Within DFT-r2SCAN, TlYSn2S4 (R-3m, #166) is found to have a net magnetic moment μ of 0.0 μB/atom.
K2Sr2Mo3O12 (P1, #1) (no spin) was studied in DFT-r2SCAN, where its ρ_calc equals 3.40 g cm⁻³ and its cohesive energy (E_coh) equals 5.49 eV/atom.
Within DFT-HSE06, RuAsP (Pmn21) is found to have a calculated minimum direct band gap of 1.68 eV.
GdMgAu (P-62m) was studied in r2SCAN+rVV10 (remark: the magnetic order is undecided), where its maximum local magnetic moment equals 7.22 μB, its magnetisation μ_0M equals 1.33 T, its modulus of the electron spin polarization P(E_F) equals 2 % and its E(lowest non-FM order) − E(FM) equals 3 meV per magnetic atom.
SrCrAs (P4/nmm, #129) was studied in DFT-r2SCAN, where its volume per atom equals 24 Å³ per atom.
Measurements on Mg2Si (Fm-3m) find a bulk modulus of 57 GPa. Within DFT-PBEsol, cubic magnesium silicide is found to have an incompressibility of 57 GPa.
K2FeSiO4 (I-4, #82) was studied in r2SCAN+U (remark: the magnetic order is undecided), where its net magnetic moment μ equals 0.0 μB/atom.
Within DFT-r2SCAN, LiNbRhAl (P4/nmm, #129) is found to have an E_form of -0.5 eV/atom.